formula; space group; method; max. AOFM for longitudinal acoustic waves [10⁻¹⁵ s³/kg]; highest value of the Brillouin figure n⁷p²/(ρv) [10⁻⁹ m² s/kg]; dn_avg/dP [10⁻³ per GPa]; largest stress-optical coefficient [per TPa]
Ca2SnO4; Pbam, no. 55; r²SCAN+rVV10; 0.60; 11.8; -0.16; 3.19